{"compound": "Mo2Re3O2N8H5", "space_group": "Cm", "method": "r²SCAN+rVV10", "cell volume V (40 atoms) [Å³]": 365.2}
{"compound": "GaInSc2O6", "space_group": "No. 146", "method": "SevenNet-l3i5 (machine-learned potential)", "cell volume V (hexagonal axes) [Å³]": 354.4, "number of formula units Z": 3}
{"compound": "Ir2USi2", "space_group": "No. 129", "method": "PBEsol", "remark": "not the ground state", "cell volume V (10 atoms) [Å³]": 161.5}
{"compound": "ZnAgP", "space_group": "No. 216", "method": "PBEsol", "cell volume V (12 atoms) [Å³]": 205.9}
{"compound": "AlCoRhZr", "space_group": "No. 216", "method": "rev-vdW-DF2", "remark": "not the ground state", "cell volume V (16 atoms) [Å³]": 236.6}
{"compound": "ordered Sr0.6Ca0.4O", "space_group": "No. 129", "method": "r²SCAN", "cell volume V [Å³]": 1272, "number of atoms in the cell": 80, "volume per atom [Å³]": 15.90}
{"compound": "CdSr2GeN", "space_group": "No. 11", "method": "r²SCAN", "cell volume V (Z = 2) [Å³]": 249.9, "volume per atom [Å³]": 24.99}
{"compound": "ordered GeTe0.5Se0.5", "space_group": "No. 123", "method": "r²SCAN+rVV10", "cell volume V (4 atoms) [Å³]": 96.56}
{"compound": "Sc6ZnAlN2", "space_group": "Fm-3m", "method": "r²SCAN", "cell volume V (Z = 4) [Å³]": 678.8, "volume per atom [Å³]": 16.97}
{"compound": "Zn3SeS2", "space_group": "Imm2", "method": "r²SCAN", "cell volume V (12 atoms) [Å³]": 247.0}
{"compound": "ScPTe", "space_group": "No. 129", "method": "PBEsol", "cell volume V [Å³]": 128.3, "number of formula units Z": 2, "volume per atom [Å³]": 21.39}
{"compound": "pyrite-type MgTe2", "space_group": "Pa-3", "method": "CHGNet 0.3.0 (machine-learned potential)", "cell volume V (12 atoms) [Å³]": 362.0, "volume per atom [Å³]": 30.17}
{"compound": "MoYN3", "space_group": "No. 33", "method": "r²SCAN", "cell volume V [Å³]": 243.6, "number of atoms in the cell": 20}
{"compound": "SnPTe3", "space_group": "P21/c", "method": "PBE", "cell volume V (Z = 4) [Å³]": 648.9}
{"compound": "RuCrCl6", "space_group": "No. 5", "method": "r²SCAN+U+rVV10", "cell volume V (Z = 2) [Å³]": 355.7}
{"compound": "Ga4Mn3YO12", "space_group": "No. 204", "method": "SevenNet-0 (machine-learned potential)", "remark": "not the ground state", "cell volume V (Z = 2) [Å³]": 414.1}
{"compound": "Zn3Se2Te", "space_group": "P-3m1", "method": "PBE", "cell volume V (6 atoms) [Å³]": 124.6}
{"compound": "PtPd2Sc3", "space_group": "No. 164", "method": "r²SCAN", "cell volume V [Å³]": 213.5, "number of formula units Z": 2}
{"compound": "AlZn3K2F12", "space_group": "No. 166", "method": "r²SCAN", "cell volume V (hexagonal axes) [Å³]": 777.6, "number of formula units Z": 3}
{"compound": "Zr2Gd2O7", "space_group": "No. 12", "method": "PBEsol", "cell volume V [Å³]": 363.8, "number of formula units Z": 2}
{"compound": "ZnMg3Ge8", "space_group": "No. 166", "method": "PBEsol", "cell volume V (hexagonal axes) [Å³]": 732.4, "number of formula units Z": 3}
{"compound": "Al9Cu4Ir2", "space_group": "No. 164", "method": "SevenNet-0 (machine-learned potential)", "cell volume V (15 atoms) [Å³]": 230.7, "volume per atom [Å³]": 15.38}
{"compound": "ZnSn3S4", "space_group": "No. 166", "method": "HSE06", "cell volume V (hexagonal axes, Z = 3) [Å³]": 537.5}
{"compound": "TaPbSe2", "space_group": "No. 187", "method": "HSEsol", "cell volume V (4 atoms) [Å³]": 94.04, "volume per atom [Å³]": 23.51}